Crystal	Symmetry	Method	Result
TaSn2SSe5	Cm	r2SCAN+D3(BJ)-ATM	unit cell volume (Z = 2) 459.0 Å³
RhPt3	Pmmm	DFT-r2SCAN	unit cell volume 59.62 Å³; number of atoms in the cell 4